{"compound": "Cd₅Hg₃S₄Se₄", "space_group": "#160", "system": "Cl substitutional on Se (site 2 of 4), 1 in every 12 substituted", "method": "r²SCAN", "calculated energy gap between occupied and unoccupied states [eV]": 0.000}
{"compound": "C40 CrSi₂", "space_group": "#180", "system": "Pb substitutional on Cr, 1 in every 9 substituted", "method": "HSE06", "calculated energy gap between occupied and unoccupied states [eV]": 0.031}
{"compound": "LaRhC₂", "space_group": "#76", "system": "Pd substitutional on Rh, 1 in every 8 substituted", "method": "r²SCAN", "calculated energy gap between occupied and unoccupied states [eV]": 0.000}
{"compound": "Cu₂HgSiSSe₃", "space_group": "#8", "system": "In substitutional on Hg, In doping level: 12.5%", "method": "PBEsol", "calculated energy gap between occupied and unoccupied states [eV]": 0.000}
{"compound": "Ge₂Sb₄S₃Te₅", "space_group": "#8", "system": "Se substitutional on S (site 1 of 3), 1 in every 9 substituted", "method": "HSE06", "calculated energy gap between occupied and unoccupied states [eV]": 0.109}
{"compound": "LiTlSSe", "space_group": "#5", "system": "Cl substitutional on S, 1 in every 10 substituted", "method": "r²SCAN+rVV10", "remark": "doubtful: a missing or small moment may come from starting with too little spin, or none", "calculated energy gap between occupied and unoccupied states [eV]": 0.000}
{"compound": "Cd₂GeAs₄", "space_group": "#62", "system": "Ta substitutional on Cd, 1 in every 8 substituted", "method": "HSE06", "calculated energy gap between occupied and unoccupied states [eV]": 0.000}
{"compound": "Pb₅SnS₃Se₃", "space_group": "#156", "system": "As substitutional on S (site 2 of 3), As doping level: 16.7%", "method": "r²SCAN", "calculated energy gap between occupied and unoccupied states [eV]": 0.000}
{"compound": "Sr3SiO", "space_group": "Imma", "method": "PBEsol", "calculated energy gap between occupied and unoccupied states [eV]": 0.083}
{"compound": "Na₂TlAs", "space_group": "#11", "method": "SOGGA", "calculated energy gap between occupied and unoccupied states [eV]": 0.119}
{"compound": "Li₇AuN₂", "space_group": "#65", "system": "C substitutional on N, 1 in every 12 substituted", "method": "r²SCAN", "calculated energy gap between occupied and unoccupied states [eV]": 0.039}
{"compound": "Cd₄Se₃Te", "space_group": "#115", "system": "Bi substitutional on Se (site 2 of 2), 1 in every 12 substituted", "method": "HSE06", "calculated energy gap between occupied and unoccupied states [eV]": 0.000}
{"compound": "In3GaAs3Sb", "space_group": "R3m", "method": "r²SCAN", "calculated energy gap between occupied and unoccupied states [eV]": 0.034}
{"compound": "In₇P₂As₂Sb₃", "space_group": "#160", "method": "r²SCAN-L", "calculated energy gap between occupied and unoccupied states [eV]": 0.000}
{"compound": "W₃MoS₅Te₃", "space_group": "#6", "system": "neutral S-site vacancy (site 1 of 5), 24-atom host supercell", "method": "r²SCAN+rVV10", "calculated energy gap between occupied and unoccupied states [eV]": 0.000}
{"compound": "Ga₂AlP₃", "space_group": "#115", "system": "neutral Ga-site vacancy (site 2 of 3), 48-atom host supercell", "method": "r²SCAN", "calculated energy gap between occupied and unoccupied states [eV]": 0.000}
{"compound": "Ti₃Ni₄Ge₂Si₂", "space_group": "#12", "system": "Au substitutional on Ni, 1 in every 12 substituted", "method": "HSE06", "calculated energy gap between occupied and unoccupied states [eV]": 0.000}
{"compound": "alpha-La₂W₂O₉", "system": "Eu substitutional on La (site 1 of 2), 1 in every 4 substituted", "method": "HSEsol", "calculated energy gap between occupied and unoccupied states [eV]": 2.295, "total magnetic moment per cell [μB]": 6, "largest on-site spin moment [μB]": 5.947}
{"compound": "Pb₂Sn₂SeTe₃", "space_group": "#160", "system": "Sb substitutional on Te (next to 6 Sn), Sb doping level: 8.33%", "method": "LDA", "calculated energy gap between occupied and unoccupied states [eV]": 0.000}
{"compound": "chalcopyrite AgAlSe₂", "system": "Co substitutional on Al, Co doping level: 6.25%", "method": "HSE06", "calculated energy gap between occupied and unoccupied states [eV]": 1.396, "total magnetic moment per cell [μB]": 4, "largest on-site spin moment [μB]": 2.722}
{"compound": "stannite Cu2HgGeTe4", "space_group": "I-42m", "method": "r²SCAN", "calculated energy gap between occupied and unoccupied states [eV]": 0.000}
{"compound": "Ba₂TiS₃Se", "space_group": "#71", "method": "optPBE-vdW", "calculated energy gap between occupied and unoccupied states [eV]": 0.000}
{"compound": "Hg₃Zn₅S₄Te₄", "space_group": "#6", "system": "neutral S on the Te site (site 3 of 4), 32-atom host supercell", "method": "LDA", "calculated energy gap between occupied and unoccupied states [eV]": 0.018}
{"compound": "stannite-type Cu₂ZnSnS₄", "system": "C substitutional on Zn, 1 in every 4 substituted", "method": "HSE06", "calculated energy gap between occupied and unoccupied states [eV]": 0.000}
{"compound": "Ga₈P₃As₂Sb₃", "space_group": "#156", "system": "neutral Sb on the P site (site 3 of 3), 48-atom host supercell", "method": "HSE06", "calculated energy gap between occupied and unoccupied states [eV]": 0.036}
{"compound": "YCuF₆", "space_group": "#148", "system": "neutral Y on the Cu site, 32-atom host supercell", "method": "DD-PBE0", "calculated energy gap between occupied and unoccupied states [eV]": 5.783, "total magnetic moment per cell [μB]": 6, "largest on-site spin moment [μB]": 1.388}